a-Si0.66Ba0.34O1.66
functional: r2SCAN with HSE06's shift
remark: a learned potential made the glass
calculated Tauc bandgap Eg: 6.23 eV
refractive index at 633 nm: 1.624

monoclinic Y5SiSe5 (space group #12)
functional: r2SCAN+rVV10
remark: metallic, and in good metals electrons carry most of the heat
K/G: 1.52
compressional wave velocity: 5.00 km s⁻¹
transverse acoustic velocity: 2.96 km s⁻¹
vm: 3.28 km s⁻¹
Debye temperature θD: 329 K
glass limit of κ_lat: 0.69 W m⁻¹ K⁻¹

triclinic La3Y5O12 (space group #1)
functional: DFT (r2SCAN)
Raman shift Δν̃ of the most intense peak: 347 cm^-1
Raman peak area percent (strongest line): 12
scattering efficiency of the most intense Raman band: 41 ×10⁻⁹ per cm per sr
spectrally integrated Raman efficiency (all bands): 340 ×10⁻⁹ per cm per sr
directionally averaged high-frequency permittivity: 3.87

tetragonal CH3NdO7S (space group #78)
functional: r2SCAN+rVV10
modulus of elasticity in shear: 26.9 GPa
E-modulus: 67.5 GPa
lateral contraction ratio ν: 0.26
volumetric mass density: 3.68 g/cm3
bulk modulus −V(∂P/∂V): 45.5 GPa
universal anisotropy factor AU: 1.2

R-3 CaPdF6(01-12)/R-3m Sb2Te2Se(0001)
functional: r2SCAN+rVV10
W_sep: 0.316 J m⁻²
shortest nearest-neighbour distance across the interface: 2.71 Å
dipole-induced potential shift at the interface: 1.68 eV

LaCuO3 (space group Ama2), at 600 K
functional: DFT (r2SCAN)
κ_lat: 4.8 W m⁻¹ K⁻¹
isotope-pure lattice thermal conductivity (LTC): 4.8 W m⁻¹ K⁻¹
lattice thermal conductivity of a polycrystal with 100 nm grains: 3.3 W m⁻¹ K⁻¹
phonon thermal diffusivity: 1.7 mm²/s
isochoric volumetric heat capacity: 2.79 MJ/(m³ K)
heat-capacity-weighted mean anharmonic linewidth relative to frequency (%): 3.5

TiNi/ZnTe(110) Schottky junction
functional: DFT (r2SCAN)
interface energy per unit area: 0.65 J m⁻²

orthorhombic CaMg4Zn2 (space group #65)
functional: DFT (r2SCAN)
interband part of Im ε(ω) at a photon energy of 0.5 eV: 77
interband part of Im ε(ω) at a photon energy of 0.75 eV: 47
interband part of Im ε(ω) at a photon energy of 1 eV: 30
interband part of Im ε(ω) at a photon energy of 1.25 eV: 22
interband part of Im ε(ω) at a photon energy of 1.5 eV: 15
interband part of Im ε(ω) at a photon energy of 2 eV: 12

cubic NbCo4Ni (space group #216)
functional: DFT (r2SCAN)
volume per atom: 12.0 A^3/atom

monoclinic Pb3TiO5 (space group #4)
functional: DFT (r2SCAN)
K/G: 1.11
compressional wave velocity: 2.68 km s⁻¹
transverse acoustic velocity: 1.71 km s⁻¹
vm: 1.88 km s⁻¹
Debye temperature θD: 213 K
glass limit of κ_lat: 0.49 W m⁻¹ K⁻¹

monoclinic ZrPd2Pt8 (space group #12)
functional: DFT (r2SCAN)
average Bader charge of Zr: 1.96 e
average Bader charge of Pd: 0.11 e
average Bader charge of Pt: -0.27 e

orthorhombic La2Ni4Zn5 (space group #69)
functional: DFT (r2SCAN)
magnitude of the Ni quadrupole coupling constant: 5.72 MHz
highest NQR transition frequency for Ni: 2.97 MHz

Y2Hf2N3 (space group C2/m)
functional: DFT (r2SCAN)
width of the photon-energy range with hyperbolic dispersion: 0.00 eV
average interband ε₂ between 800 and 2500 nm: 26

rhombohedral FrK2Ag3P2 (space group #166)
functional: r2SCAN+rVV10
francium electric field gradient (Vzz): -9.90 ×10²¹ V/m²
(Vxx − Vyy)/Vzz at the Fr site: 0.00
potassium electric field gradient (Vzz): 0.40 ×10²¹ V/m²
(Vxx − Vyy)/Vzz at the K site: 0.00
magnitude of the K quadrupole coupling constant: 0.577 MHz
highest NQR transition frequency for K: 0.289 MHz

orthorhombic Pt2AuIn (space group #47)
functional: DFT (r2SCAN)
mean Pt Bader volume: 18.3 Å^3
mean Au Bader volume: 17.1 Å^3
mean In Bader volume: 13.7 Å^3

monoclinic Ba2Mg2P3(001) (space group #12), terminated by P over Ba, from the bulk band edges
functional: r2SCAN+rVV10
VBM depth below vacuum: 2.96 eV